Calculated properties

[r²SCAN + spin-orbit coupling] alpha-As2Te3 [C2/m] (remark: The undoped crystal's own electrons and holes change the coefficient by 10 μV/K or more up to 10¹⁹ per cm³ at 600 K and up to 10²⁰ at 900 K, and the second set's often at heavier doping and lower temperature too. Those values, of which some even have their sign reversed, hang on the gap, and on giving electrons and holes the same relaxation time. r2SCAN usually makes a gap too narrow. HSE06 gives these bands a gap of 0.58 eV): thermoelectric power of the undoped crystal along its least conducting principal axis at 300 K = -457 μV K⁻¹, thermoelectric power of the undoped crystal along its least conducting principal axis at 600 K = -311 μV K⁻¹, thermoelectric power of the undoped crystal along its least conducting principal axis at 900 K = -171 μV K⁻¹
[r²SCAN + spin-orbit coupling] Cu1 Nb1 O3 [No. 14] (remark: The undoped crystal's own electrons and holes change the coefficient by 10 μV/K or more up to 10¹⁸ per cm³ at 600 K and up to 10²⁰ at 900 K, and the second set's often at heavier doping and lower temperature too. Those values, of which some even have their sign reversed, hang on the gap, and on giving electrons and holes the same relaxation time. r2SCAN usually makes a gap too narrow. HSE06 gives these bands a gap of 1.80 eV): thermoelectric power of the undoped crystal at 600 K = -501 μV K⁻¹, thermoelectric power of the undoped crystal at 900 K = -429 μV K⁻¹
[r²SCAN + spin-orbit coupling] Ge1 S1 Se1 [No. 25] (remark: The undoped crystal's own electrons and holes change the coefficient by 10 μV/K or more up to 10¹⁸ per cm³ at 300 K, up to 10¹⁹ at 600 K and up to 10²⁰ at 900 K, and the second set's often at heavier doping and lower temperature too. Those values, of which some even have their sign reversed, hang on the gap, and on giving electrons and holes the same relaxation time. r2SCAN usually makes a gap too narrow. HSE06 gives these bands a gap of 0.92 eV): thermopower S (undoped, c direction, 300 K) = -602 μV K⁻¹, thermopower S (undoped, c direction, 600 K) = -399 μV K⁻¹, thermopower S (undoped, c direction, 900 K) = -347 μV K⁻¹
[HSE06 + spin-orbit coupling] ordered CaHf₀.₅Zr₀.₅N₂ [No. 10]: thermoelectric power of the undoped crystal at 900 K = -287 μV K⁻¹
[HSE06 + spin-orbit coupling] Ge1 Ni1 Ti1 [No. 62]: thermopower S (undoped, c direction, 300 K) = -64 μV K⁻¹, thermopower S (undoped, c direction, 600 K) = -45 μV K⁻¹, thermopower S (undoped, c direction, 900 K) = -43 μV K⁻¹
[r²SCAN + spin-orbit coupling] alpha-FeP₄ (remark: The undoped crystal's own electrons and holes change the coefficient by 10 μV/K or more up to 10¹⁸ per cm³ at 900 K, and the second set's often at heavier doping and lower temperature too. Those values hang on the gap, and on giving electrons and holes the same relaxation time. r2SCAN usually makes a gap too narrow): thermoelectric power of the undoped crystal along its least conducting principal axis at 600 K = -503 μV K⁻¹, thermoelectric power of the undoped crystal along its least conducting principal axis at 900 K = -421 μV K⁻¹
[HSE06 + spin-orbit coupling] Ga1 Pt1 Ta1 [No. 216]: thermoelectric power of the undoped crystal at 900 K = -95 μV K⁻¹
[r²SCAN + spin-orbit coupling] LaZnSn [P63/mmc] (remark: The undoped crystal's own electrons and holes change the coefficient by 10 μV/K or more up to 10²⁰ per cm³ at 300 K, up to 10²¹ at 600 K and up to 10²¹ at 900 K, and the second set's often at heavier doping and lower temperature too. Those values, of which some even have their sign reversed, hang on the overlap, and on giving electrons and holes the same relaxation time. r2SCAN can close a real gap. HSE06 gives these bands no gap): undoped a-axis Seebeck coefficient at 300 K = -23 μV K⁻¹, undoped a-axis Seebeck coefficient at 600 K = -39 μV K⁻¹, undoped a-axis Seebeck coefficient at 900 K = -45 μV K⁻¹, thermopower S (undoped, c direction, 300 K) = -20 μV K⁻¹, thermopower S (undoped, c direction, 600 K) = -34 μV K⁻¹, thermopower S (undoped, c direction, 900 K) = -37 μV K⁻¹
[r²SCAN + spin-orbit coupling] Cu2 Hg1 S2 Si1 Te2 [No. 5] (remark: The undoped crystal's own electrons and holes change the coefficient by 10 μV/K or more up to 10¹⁸ per cm³ at 600 K and up to 10¹⁹ at 900 K, and the second set's often at heavier doping and lower temperature too. Those values, of which some even have their sign reversed, hang on the gap, and on giving electrons and holes the same relaxation time. r2SCAN usually makes a gap too narrow. HSE06 gives these bands a gap of 0.96 eV): undoped Seebeck coefficient along the best-conducting direction at 600 K = -80 μV K⁻¹, undoped Seebeck coefficient along the best-conducting direction at 900 K = -181 μV K⁻¹, undoped Seebeck coefficient along the second-best conducting direction at 300 K = -396 μV K⁻¹, undoped Seebeck coefficient along the second-best conducting direction at 600 K = -228 μV K⁻¹, undoped Seebeck coefficient along the second-best conducting direction at 900 K = -139 μV K⁻¹
[r²SCAN + spin-orbit coupling] CaBiCuS3 [P21/m] (remark: The undoped crystal's own electrons and holes change the coefficient by 10 μV/K or more up to 10¹⁹ per cm³ at 600 K and up to 10²⁰ at 900 K, and the second set's often at heavier doping and lower temperature too. Those values, of which some even have their sign reversed, hang on the gap, and on giving electrons and holes the same relaxation time. r2SCAN usually makes a gap too narrow. HSE06 gives these bands a gap of 1.22 eV): undoped Seebeck coefficient along the best-conducting direction at 300 K = -157 μV K⁻¹, undoped Seebeck coefficient along the best-conducting direction at 600 K = -42 μV K⁻¹, undoped Seebeck coefficient along the best-conducting direction at 900 K = -4 μV K⁻¹, undoped Seebeck coefficient along the second-best conducting direction at 300 K = -1070 μV K⁻¹, undoped Seebeck coefficient along the second-best conducting direction at 600 K = -586 μV K⁻¹, undoped Seebeck coefficient along the second-best conducting direction at 900 K = -430 μV K⁻¹
[HSE06 + spin-orbit coupling] Ag1 In1 Te2 [No. 33]: thermoelectric power of the undoped crystal at 600 K = -519 μV K⁻¹, thermoelectric power of the undoped crystal at 900 K = -342 μV K⁻¹